Calculated properties

## TaNiAs [Pnma, #62]
r2SCAN results
net moment per formula unit: 0.00 μB

## PaUAs₄ [Pmma, #51]
r2SCAN results
total spin moment: 0.00 μB per formula unit